DFT results

Q: What does r²SCAN+rVV10 give for CaPb4Te5 (space group I4/mmm, No. 139)?
A: The calculated Eg^dir is 1.27 eV and the calculated Eg (with SOC) is 0.35 eV.

Q: What does r²SCAN give for Y2MgPt4Al3 (space group P-4m2, No. 115)?
A: The density of states at the Fermi level with spin-orbit coupling is 0.46 per eV per atom and the E_coh (SOC) is 5.24 eV per atom.

Task: estimate the LDA result for Pu4BiSb3 (space group Pm-3m).
Answer: net magnetic moment μ 2.51 μ_B/atom

Task: estimate the rSCAN result for MgZrIn (space group P4/nmm, No. 129).
Answer: electronic density of states near the Fermi level (within about 0.2 eV) 0.610 states/eV per atom

Q: What does HSE06 give for CsSrFeF6 (space group Imma)?
A: The calculated Eg^dir is 4.87 eV.

Q: What does r²SCAN give for Hf3Zr3AlSb2 (space group P-62m)?
A: The unscreened free-carrier plasma energy ħω_p is 2.13 eV, the minimum unscreened plasma energy over polarizations is 1.48 eV, the lowest plasmon energy ħω_pl is 17.23 eV, the plasmonic figure of merit −ε′/ε″ at 633 nm is 0.15, the opaque-surface solar absorptance α_sol is 46 % and the luminous transmittance T_lum for a 10 nm thin film is 28 %.

Task: estimate the r²SCAN+rVV10 result for an amorphous solid of 54.8% PbO, 18.3% Bi2O3, 9.1% Al2O3, 17.8% SiO2 by moles (remark: a learned potential made the glass; this method failed its lab check; its conductivities tend to be low).
Answer: Allen-Feldman thermal conductivity at 100 K 0.234 W m⁻¹ K⁻¹, Allen-Feldman thermal conductivity at 150 K 0.298 W m⁻¹ K⁻¹, Allen-Feldman thermal conductivity at 200 K 0.341 W m⁻¹ K⁻¹, Allen-Feldman thermal conductivity at 250 K 0.371 W m⁻¹ K⁻¹, Allen-Feldman thermal conductivity at 400 K 0.417 W m⁻¹ K⁻¹ and Allen-Feldman thermal conductivity at 500 K 0.430 W m⁻¹ K⁻¹

Task: estimate the r²SCAN+rVV10 result for BaPtBiSb (space group Cmcm, No. 63).
Answer: single-crystal elastic constant C11 88.9 GPa, single-crystal elastic constant C12 38.6 GPa, single-crystal elastic constant C13 45.2 GPa, single-crystal elastic constant C22 106 GPa, single-crystal elastic constant C23 53.5 GPa and single-crystal elastic constant C33 96.2 GPa

Task: estimate the r²SCAN result for Ga7AlN8 (space group Cm, No. 8).
Answer: unit-cell edge length a 21.40 Å, unit-cell edge length b 3.178 Å, unit-cell edge length c 5.503 Å, crystal density 5.758 g/cm^3, average nearest-neighbor distance ⟨dNN⟩ 1.933 Å and β (conventional cell) 104.9 °

Task: estimate the r²SCAN result for SrGaPO (space group P6_3mc, No. 186).
Answer: Sr root mean square displacement (1D RMSD) at 0 K 0.042 Å, Ga root mean square displacement (1D RMSD) at 0 K 0.041 Å, P root mean square displacement (1D RMSD) at 0 K 0.049 Å and O root mean square displacement (1D RMSD) at 0 K 0.058 Å

Task: estimate the r²SCAN+rVV10 with HSE06 band edges result for an Al atom occupying a Zr lattice site in Cs2Ac2ZrSe6 (space group C2/m, No. 12).
Answer: zero-phonon transition energy for electron capture by the q = 0 defect 1.57 eV, dFC (electron capture, initial charge state 0) 0.83 eV, mean phonon energy of the q → q − 1 electron-capture transition with q = 0 16 meV, lower-bound Huang-Rhys factor for capture of an electron by the defect with charge 0 51.9, classical energy barrier to non-radiative electron capture by the defect in charge state 0 0.17 eV and peak photon energy emitted if electron capture by the 0 charge state is radiative 0.75 eV

Task: estimate the r²SCAN+rVV10 result for Ba3IrN3 (space group P6_3/m, No. 176).
Answer: crystal density 6.84 g/cm^3, E_compound − E_competing phases 44 meV/atom, cohesive energy Ec 4.76 eV per atom and D(EF) 0.30 per eV per atom